First-principles data

- rhombohedral ZnGaAsS (R3m), As vacancy defect, in the growth that favours it most: r2SCAN with HSE06 band edges (remark: further charges may be stable) defect formation energy at the valence band maximum (q = -3) 6.85 eV
- cubic LiCl(100)/c-BN(100) heterointerface: r2SCAN+rVV10 with HSE06 band edges valence band step from BN to LiCl -2.28 eV, conduction band step from BN to LiCl -0.177 eV
- trigonal Zr10GeSb6 (P-31m): r2SCAN shear modulus of elasticity 63.5 GPa, E 162 GPa, Poisson's ratio (μ) 0.28, ρ 7.68 g/cm^3, bulk modulus of elasticity 120 GPa, universal elastic anisotropy index 0.38
- trigonal AlAsSiS (P3m1), 2D sheet, 3 layers: GW (G0W0@HSE06) theoretical smallest direct gap 2.534 eV
- a-ZnO–Ga2O3–SnO2 (51.2 mol% ZnO, 16.3 mol% Ga2O3, 32.6 mol% SnO2): r2SCAN+rVV10 (remark: a learned potential made the glass) mass density 5.802 g/cm^3, E 103.632 GPa, average cation coordination number 4.802, mean bond length ⟨d⟩ 1.990 Å, formation energy -1.754 eV/atom
- monoclinic V3O2Te4 (C2/m): r2SCAN+rVV10 (remark: metallic, and in good metals electrons carry most of the heat) Pugh's ratio B/G 2.08, longitudinal speed of sound 2.96 km s⁻¹, transverse sound velocity 1.60 km s⁻¹, average speed of sound 1.79 km s⁻¹, characteristic Debye temperature Θ 185 K, lower limit of lattice thermal conductivity 0.42 W m-1 K-1
- rhombohedral Gd6IrO12 (R-3), (0001) facet, top layer 3 O, then 3 O and 3 Gd: r2SCAN theoretical Eg,surf 0.69 eV
- orthorhombic Ba4PdTi2O10 (Cmce), at 600 K: r2SCAN cubic-to-harmonic force ratio in percent at classical thermal displacements 22, % of heat-carrying phonon scattering from 4ph processes 22, 100 × κC/(κP + κC) 48
- Rb2TiPoS2 (Cmcm): r2SCAN+rVV10 shifted to the HSE06 gap refractive index na at 589 nm 2.47, refractive index for 589 nm light polarised parallel to the b-axis 3.63, refractive index nc at 589 nm 4.67
- tetragonal CsSrH2F (P4/mmm): r2SCAN Cs 5p orbital occupancy per atom 6.0, cesium 5p band centre (filled states only, valence band top at zero) -7.88 eV, H 1s orbital occupancy per atom 1.6, hydrogen 1s band centre (filled states only, valence band top at zero) -0.72 eV, F 2p orbital occupancy per atom 5.8, fluorine 2p band centre (filled states only, valence band top at zero) -3.66 eV
- tetragonal Zn2SnSiP4 (I-4): HSE06 + spin-orbit coupling Sa (undoped, 900 K) 113 μV/K
- orthorhombic La4SbO4I (Cmmm), (031) facet: r2SCAN+D4 specific surface energy 0.9 J/m2